{"compound": "HfMnAs2", "space_group": "P-3m1", "method": "r²SCAN+SOC", "Hf orbital magnetic moment (spin quantization axis along a) [μ_B]": -0.001}
{"compound": "MgHg7Te8", "space_group": "P-4m2", "method": "r²SCAN+rVV10", "ΔH_f [eV/atom]": -0.27}
{"compound": "antiperovskite Ca3BiN", "space_group": "Pm-3m", "method": "DFT (r2SCAN)", "average longitudinal optical (LO) phonon energy [meV]": 37}
{"compound": "monoclinic As4Cs4NiPt", "space_group": "C2/m", "method": "DFT (r2SCAN)", "magnetic moment per atom [μB per atom]": 0.00}
{"compound": "GaAl2N3", "space_group": "Cm", "method": "DFT (r2SCAN)", "r.m.s. amplitude of vibration of gallium parallel to the a axis at 298 K [Å]": 0.056, "rms displacement u_rms of Ga along [010] at T = 298 K [Å]": 0.055, "Ga c-axis RMS displacement at 298 K [Å]": 0.056, "r.m.s. amplitude of vibration of aluminum parallel to the a axis at 298 K [Å]": 0.057, "rms displacement u_rms of Al along [010] at T = 298 K [Å]": 0.055, "Al c-axis RMS displacement at 298 K [Å]": 0.056}
{"compound": "tetragonal CrMo8", "space_group": "I4/mmm", "system": "-1% biaxial strain in the (001) plane", "method": "PET-OMAD-S (machine-learned potential)", "average volume per atom [Å3/atom]": 14.7}
{"compound": "rhombohedral CGe9", "space_group": "R3m", "system": "-1.6% uniaxial strain along [0001]", "method": "DFT (PBEsol)", "softest optical mode frequency at q = 0 (negative if unstable) [cm^-1]": 45.65}
{"compound": "rhombohedral BiMg2O6Sc", "space_group": "R3", "system": "at 300 K", "method": "DFT (r2SCAN)", "100 × F_cubic/F_harmonic at classical thermal displacements": 15, "Γ_4ph as a percentage of Γ_total for heat-carrying phonons": 3, "coherences' conductivity κ_C as a percentage of total lattice thermal conductivity": 3}